We ran strained cells' stresses (r2SCAN) on SnSe2 (I-42d) (temperature: 900, bands: hse06, carriers: holes, doping: 19) and found that its input longitudinal modulus for the AMSET calculation is 24 GPa.